Simulation summary

sodium hexafluoroantimonate (space group Fm3̄m, no. 225) | r2SCAN | distance to the next valence band 0.00 eV
B₃Mn₂ (space group Cmcm, no. 63), u: 6.0, j: 0.5, double counting: fixed, bands: r2scan, kelvin: 600 | r²SCAN+DMFT at 600 K with U = 6 eV, J = 0.5 eV and a fixed double counting | magnetic ions' share of the states at the poorer edge of the gap by DMFT, taken as 0 if there is no gap or a wide band sets it 0.00 %
FSe₂ (space group P1, no. 1) | r²SCAN and r²SCAN+rVV10 | refractive indices for light polarised (at θ = 69° from z and φ = −94° from x) 1.988 | refractive indices for light polarised (at θ = 77° from z and φ = 1° from x) 2.478 | refractive indices for light polarised (at θ = 26° from z and φ = 121° from x) 3.409
Zr2Br3Cl3 (space group Pm) | r²SCAN+rVV10 | mean Bader charge (Zr) 1.93 e | mean Bader charge (Br) -0.61 e | mean Bader charge (Cl) -0.67 e
Ba3AgBi2O9 (space group P-3m1) | r2SCAN | permittivity at 633 nm (ε1) 2.3 | permittivity at 633 nm (ε2) 4.7
CdCON₂H₄Cl₂ (space group P1̄, no. 2) | r²SCAN+rVV10 | hole mass (at 15° from c) 8.0 m_e | hole mass (at 30° from a) 20 m_e | hole mass (at 20° from [1−10]) 31 m_e
O₁₀P₂Ti₂Zn (space group Fdd2, no. 43) | r2SCAN | volume 11.8 Å³ per atom
Y2MnGaC (space group P4/mmm) | r2SCAN | states at the Fermi level 0.39 per eV per atom
GaLaOSe₂ (space group P4/nmm, no. 129) | MACE-MPA-0 (machine-learned potential) (remark: without LO-TO splitting) | highest zone-center phonon frequency 436 cm⁻¹
potassium metatitanate (space group Cmcm, no. 63), evaluated at temperature T = 300 K | r2SCAN | lattice thermal conductivity (a) 1.2 W/(m K) | lattice thermal conductivity (b) 1.5 W/(m K) | lattice thermal conductivity (c) 4.6 W/(m K)
InGaAs₂ (100) [P4̄m2] [zincblende (110)]/Cu₂CdSiTe₄ (001) [I4̄2m] | r²SCAN+rVV10 | work of separation 0.49 J/m² | shortest distance across 2.33 Å | interface dipole -0.04 eV
AgBaBiSe₃ (space group P2₁/m, no. 11) | r²SCAN+rVV10 | mean Bader charge (Ag) 0.19 e | mean Bader charge (Ba) 1.45 e | mean Bader charge (Bi) 1.20 e | mean Bader charge (Se) -0.95 e
ordered Sn₀.₇₅Ge₀.₂₅Te (space group R3m, no. 160), mobile electrons | r²SCAN + spin-orbit coupling (remark: The undoped crystal's own electrons and holes change the coefficient by 10 μV/K or more up to 10¹⁸ per cm³ at 300 K, up to 10¹⁹ at 600 K and up to 10²⁰ at 900 K, and the second set's often at heavier doping and lower temperature too. Those values, of which some even have their sign reversed, hang on the gap, and on giving electrons and holes the same relaxation time. r2SCAN usually makes a gap too narrow. HSE06 gives these bands a gap of 0.17 eV) | highest power factor over relaxation time (300 K) 13 ×10¹⁰ W/(m K² s) | highest power factor over relaxation time (600 K) 51 ×10¹⁰ W/(m K² s) | highest power factor over relaxation time (900 K) 110 ×10¹⁰ W/(m K² s)
ordered Ba₀.₇₅Sr₀.₂₅Si (space group Pmm2, no. 25) | r2SCAN | ratio of the second-greatest to the greatest of the three principal plasma energies 0.58 | share of sunlight that a flat surface absorbs 60 % | transmittance of daylight through a film 10 nm thick 38 % | plasmonic quality −ε1/ε2 at 300 nm 0.13 | reflectance at 300 nm 44 % | contrast of the reflectance between polarisations at 300 nm 10 points
Ca₂Pt₃Zn (space group R3̄m, no. 166) | r2SCAN | resistivity at 300 K (a) 18 μΩ cm | resistivity at 300 K (c) 11 μΩ cm
AlIn₂PSb₂ (space group I4̄m2, no. 119) | LDA | lowest optical phonon at the zone centre (negative if imaginary) 49.84 cm⁻¹
BiSbSe₃ (space group P2₁/m, no. 11), (201) face | r²SCAN+rVV10 | surface energy 0.31 J/m²
BaNb₇O₉ (001) [P4/mmm]/YGa₂ (101̄1) [P6/mmm] | r²SCAN+rVV10 | work of separation 1.40 J/m² | shortest distance across 2.15 Å | contact potential -1.02 eV
cerussite (lead carbonate), S(O) center, 4c site (0.1, 0.25, 0.59), most favorable growth conditions for this defect | r²SCAN with HSE06 band edges (remark: further charges may be stable) | formation energy with Fermi level in mid gap 0.82 eV
La₂O₂S (011̄1) [P3̄m1]/BiVO₄ (110) [C2/c] heterostructure, fit 2 | r²SCAN+rVV10 with HSE06 band edges | valence offset (film less substrate) 0.800 eV | conduction offset (film less substrate) 1.74 eV
Ca₂MoNpO₆ (space group P2₁/c, no. 14) | r²SCAN+U | nearest neighbours (Mo–O) 2.12 Å | nearest neighbours (Np–O) 2.14 Å | nearest neighbours (Ca–O) 2.32 Å
Fe₂Hf₃V₄ (space group P1̄, no. 2) | r2SCAN | sizes of spin moments (with spin-orbit coupling, Hf) 0.11 μB | net spin moment (with spin-orbit coupling) 0.23 μB per formula unit
IrPt12Ga3 (space group P4/mmm) | r2SCAN | density of states within about 0.4 eV of the Fermi level 0.820 states/eV per atom
melt-quenched amorphous Ge₅₀As₁₇Se₃₃ (at.%) | r²SCAN with HSE06's shift (remark: a learned potential made the glass) | refractive index at 1550 nm 4.167
Al₂BrClS₂ (space group Cm, no. 8), +2.4% biaxial strain parallel to (010), zero out-of-plane strain | rVV10 | energy relative to the unstrained cell 2.622 meV/atom | mean in-plane stress, positive in tension 0.721 GPa
benzenesulfonamide (space group Pc, no. 7) | r²SCAN+rVV10 | electrons per atom (filled shells, C 2p) 2.9 | band centre from the valence band top (filled shells, C 2p) -4.03 eV | electrons per atom (filled shells, H 1s) 0.6 | band centre from the valence band top (filled shells, H 1s) -5.61 eV | electrons per atom (filled shells, O 2p) 4.8 | band centre from the valence band top (filled shells, O 2p) -3.07 eV
a-Zr₅₀Pt₃₀Cu₁₂B₈ (at.%) | r2SCAN (remark: a learned potential made the glass) | density 10.290 g/cm³ | mean coordination 11.757 | mean bond length 2.935 Å | formation energy -0.641 eV/atom
GaNiO₆Te (space group P3̄1c, no. 163) | r²SCAN+U | nearest neighbours (Te–O) 1.93 Å | nearest neighbours (Ga–O) 1.98 Å | nearest neighbours (Ni–O) 2.09 Å
Mg₇S₅Se₂ (space group R3̄m, no. 166), biaxial ε_∥ = -0.8%, (0001) plane | PBEsol | volume 17.9 Å³ per atom
VCr2 (space group C2/m) | HSE06 | calculated band gap 0.00 eV
GeNb2O6 (space group Cc) | r2SCAN | rms displacement along one axis at 0 K (Ge) 0.042 Å | rms displacement along one axis at 0 K (Nb) 0.033 Å | rms displacement along one axis at 0 K (O) 0.057 Å
Pt5Zn6 (space group Immm) | r2SCAN | absorption of a small sphere in water (400 to 700 nm) 21 μm²/μm³ | absorption of a small sphere in water (700 to 1350 nm) 4.3 μm²/μm³